First-principles data

Crystal, Symmetry, Method, Result
B4PAsBi2, R3m, HSE, cell volume V (hexagonal axes) 389.3 Å³; number of atoms in the cell 24
WV2Ru5, Fmm2, PET-OMAD-S (machine-learned potential), volume of the conventional unit cell (32 atoms) 435.0 Å³
CoVWN4, P3m1, r²SCAN, unit cell volume 780.8 Å³; number of atoms in the cell 77; volume per atom 10.14 Å³
Sc3AuZn3Si2, P-62m, BEEF-vdW, unit-cell volume (9 atoms) 156.4 Å³
ordered NiSi0.25Ge0.75, Pm, GGA-PBEsol, cell volume (8 atoms) 102.5 Å³
LaMoN3, P4mm, r²SCAN, unit cell volume (Z = 1) 68.50 Å³
BaNiZnCl6, P312, DFT-LDA, volume of the unit cell 215.7 Å³; number of atoms in the cell 9
Pb2SnCdTe4, R-3m, r²SCAN, conventional cell volume (hexagonal axes) 779.5 Å³; number of atoms in the cell 24